Task: estimate the r2SCAN+rVV10 result for C$_{11}$H$_{11}$ClN$_{2}$Sn (P$\bar{1}$, #2).
Answer: cell volume V 554.8 Å³ and number of atoms in the cell 52

Task: estimate the PET-OMat-S (machine-learned potential) result for WCrNaS$_{4}$ (P2/m, #10).
Answer: cell volume V 141.7 Å³ and number of atoms in the cell 7

Task: estimate the PET-OMat-S (machine-learned potential) result for NiPtCo$_{2}$ (Pmmm, #47).
Answer: cell volume V 48.84 Å³, number of atoms in the cell 4 and volume per atom 12.21 Å³

Q: What does r2SCAN give for Ta2Nb2W5 (Immm)?
A: The cell volume V is 300.5 Å³ and the number of formula units Z is 2.

Task: estimate the r2SCAN+D3(BJ) result for Hf2Ta3VC4 (C2).
Answer: cell volume V (Z = 2) 263.4 Å³

Task: estimate the HSE06 result for ZnLi$_{4}$TeO$_{6}$ (C2/m, #12).
Answer: cell volume V 219.4 Å³, number of formula units Z 2 and volume per atom 9.140 Å³

Q: What does vdW-DF3-opt1 give for Au$_{3}$SbSeTe$_{3}$ (R3m, #160)?
A: The cell volume V (hexagonal axes, Z = 3) is 619.0 Å³ and the volume per atom is 25.79 Å³.

Q: What does r2SCAN+U give for BaNi2TiO6 (C2/m)?
A: The cell volume V (Z = 16) is 1965 Å³ and the volume per atom is 12.28 Å³.

Q: What does r2SCAN+rVV10 give for IrGaSe$_{3}$ (Pnma, #62)?
A: The cell volume V (20 atoms) is 478.6 Å³.

Task: estimate the r2SCAN+D4 result for Cd2ZnS3 (Pmn21).
Answer: cell volume V 276.1 Å³, number of atoms in the cell 12 and volume per atom 23.01 Å³

Q: What does r2SCAN+U give for V$_{2}$CsF$_{6}$ (Imma, #74)?
A: The cell volume V (36 atoms) is 578.9 Å³.

Task: estimate the r2SCAN result for SrB$_{4}$O$_{7}$ (Pmn2$_{1}$, #31).
Answer: cell volume V 201.1 Å³, number of atoms in the cell 24 and volume per atom 8.380 Å³

Task: estimate the r2SCAN result for CuAuZnGeSe4 (I-4).
Answer: cell volume V (Z = 2) 370.1 Å³

Q: What does r2SCAN give for Au$_{3}$W (Pmmn, #59)?
A: The cell volume V is 135.2 Å³ and the number of atoms in the cell is 8.

Task: estimate the r2SCAN result for PrScSi (I4/mmm).
Answer: cell volume V 298.8 Å³ and number of formula units Z 4

Task: estimate the PET-MAD-S 1.6 (machine-learned potential) result for WTeMo$_{2}$O$_{12}$ (Imm2, #44).
Answer: cell volume V (Z = 2) 437.9 Å³

Task: estimate the r2SCAN result for Pd$_{8}$Te (I4/mmm, #139).
Answer: cell volume V (Z = 2) 280.3 Å³

Q: What does PET-OMat-S (machine-learned potential) give for Mo$_{2}$Ba$_{3}$O$_{7}$ (I4/mmm, #139)?
A: The cell volume V is 375.6 Å³ and the number of formula units Z is 2.

Task: estimate the r2SCAN result for rutile-type ReO$_{2}$.
Answer: cell volume V 65.04 Å³, number of atoms in the cell 6 and volume per atom 10.84 Å³

Task: estimate the PBEsol result for orthorhombic CrAg$_{2}$O$_{4}$.
Answer: cell volume V 373.8 Å³ and number of atoms in the cell 28

Task: estimate the revPBE result for SnTiO$_{4}$ (Cmmm, #65).
Answer: cell volume V 141.5 Å³ and number of atoms in the cell 12

Q: What does r2SCAN give for Tl4MoO5 (R3)?
A: The cell volume V (hexagonal axes, Z = 3) is 779.4 Å³.

Task: estimate the r2SCAN+rVV10 result for Si16O31 (C2).
Answer: cell volume V 1373 Å³ and number of formula units Z 2

Q: What does r2SCAN give for Ir$_{4}$Si$_{3}$ (I4/mmm, #139)?
A: The cell volume V is 188.0 Å³ and the number of formula units Z is 2.

Q: What does r2SCAN give for InV$_{5}$C$_{2}$ (Immm, #71)?
A: The cell volume V (Z = 2) is 192.3 Å³ and the volume per atom is 12.02 Å³.

Q: What does r2SCAN give for Mg$_{2}$SbN (Cmcm, #63)?
A: The cell volume V is 284.0 Å³ and the number of formula units Z is 4.

Q: What does PBE give for Co$_{2}$Fe$_{3}$ (R$\bar{3}$m, #166)?
A: The cell volume V (hexagonal axes) is 172.4 Å³ and the number of formula units Z is 3.

Q: What does MACE-MPA-0 (machine-learned potential) give for La2NiS4 (I4/mmm)?
A: The cell volume V (14 atoms) is 317.6 Å³ and the volume per atom is 22.69 Å³.

Q: What does SevenNet-l3i5 (machine-learned potential) give for AlScN$_{2}$ (C2/m, #12)?
A: The cell volume V is 161.9 Å³ and the number of formula units Z is 4.

Task: estimate the r2SCAN result for TiZrO$_{4}$ (P$\bar{4}$m2, #115).
Answer: cell volume V 63.44 Å³ and number of atoms in the cell 6

Q: What does vdW-DF3-opt2 give for GeSiSe$_{3}$ (C2/m, #12)?
A: The cell volume V is 493.4 Å³ and the number of formula units Z is 4.

Task: estimate the r2SCAN+rVV10 result for BiP5 (P-1).
Answer: cell volume V 265.4 Å³, number of atoms in the cell 12 and volume per atom 22.12 Å³